| Formula | Space group | System | Theory | Remark | Result |
|---|---|---|---|---|---|
| La$_2$IrAuGa | P2$_1$/m, no. 11 | - | r²SCAN | - | interband ε2 (0.5 eV) 75; interband ε2 (0.75 eV) 58; interband ε2 (1 eV) 35; interband ε2 (1.25 eV) 24; interband ε2 (1.5 eV) 20; interband ε2 (2 eV) 18 |
| InNbO4 | Pnc2 | - | r²SCAN | - | static permittivity 19.2 |
| Sn$_3$TeSe$_8$ | R$\bar{3}$m, no. 166 | Sn self-interstitial, at the chemical potential limit most favorable to the defect | r2SCAN+rVV10 with HSE06 band edges | further charges may be stable | formation energy with Fermi level in mid gap 0.89 eV |
| SrAl$_2$SnS$_6$ | C2/c, no. 15 | - | r2SCAN+rVV10 | - | bulk over shear modulus 2.13; longitudinal sound speed 5.24 km/s; transverse sound speed 2.82 km/s; mean sound speed 3.14 km/s; Debye temperature 332 K; minimum lattice thermal conductivity 0.76 W/(m K) |
| SrMn$_4$(PO$_4$)$_6$ | P2$_1$, no. 4 | - | r2SCAN+U | - | density 3.37 g/cm³; energy above competing phases 46 meV/atom |
| LaFeSi2 | Cmcm | - | r²SCAN | - | vibrational free energy (50 K) 39 meV/atom; vibrational free energy (100 K) 37 meV/atom; vibrational free energy (200 K) 22 meV/atom; vibrational free energy (298 K) -3 meV/atom; vibrational free energy (600 K) -120 meV/atom; vibrational free energy (1000 K) -334 meV/atom |
| RbNa$_2$BiF$_6$ | R3, no. 146 | - | r2SCAN shifted to the HSE06 gap with spin–orbit coupling | - | refractive index at long wavelengths 1.54; electronic permittivity 2.36; refractive index at 589 nm 1.56; birefringence at long wavelengths 0.026; birefringence at 589 nm 0.029; Abbe number 39 |
| Ba4SbPO | I4mm | - | r2SCAN+rVV10 and r2SCAN | - | strongest Raman line 79 cm-1; strongest Raman line percent of area 35; strongest Raman line efficiency 830 ×10⁻⁹ per cm per sr; total Raman efficiency 2400 ×10⁻⁹ per cm per sr; mean electronic permittivity 7.56 |
| cubic YSe (100) on γ′-Cu$_3$Al (001) | - | - | r2SCAN+rVV10 | - | work of separation 1.94 J/m²; shortest distance across 2.55 Å; contact potential -2.17 eV |
| CsSm$_2$CuS$_4$ | Cmcm, no. 63 | - | r2SCAN+rVV10 | - | density 5.20 g/cm³; energy above competing phases -18 meV/atom |
| Y$_4$NiRh$_3$ | Pmmm, no. 47 | - | r²SCAN | - | interband ε2 (3 eV) 9.7; interband ε2 (5 eV) 8.6 |
| MgZn$_3$S$_4$ | I$\bar{4}$2m, no. 121 | Zn antisite on the S site, at the chemical potential limit most favorable to the defect | r2SCAN with HSE06 band edges | - | formation energy with Fermi level at valence band top (charge +2) -0.80 eV; formation energy with Fermi level at valence band top (charge +1) 1.09 eV; formation energy with Fermi level at valence band top (charge 0) 3.19 eV; formation energy with Fermi level at valence band top (charge -1) 6.26 eV; formation energy with Fermi level at valence band top (charge -2) 10.07 eV |
| PtTe5 | Cmmm | - | r2SCAN+rVV10 | - | longest distance from Te to its first shell of neighbours 3.536 Å |
| MgMo$_2$O$_4$ | Fd$\bar{3}$m, no. 227 | - | r2SCAN+U | - | elastic constant (C11) 217 GPa; elastic constant (C12) 128 GPa; elastic constant (C44) 41.9 GPa |
| Ba$_2$SiSe$_4$ | Ama2, no. 40 | - | r2SCAN+rVV10 | - | distance to the next valence band 0.00 eV |
| interface between NiAs and GaAs (110) | - | - | r²SCAN | - | interface energy 0.945 J/m² |